First-principles data

compound & space group & method & result \\
\hline
Sc2MoS & R-3m & HSE06 & magnetization M 0.43 Bohr magnetons per atom \\
Ac1 S4 Ti1 Tl1 & P2$_{1}$/m & r2SCAN+rVV10 & volume per atom 27.5 Å^3/atom \\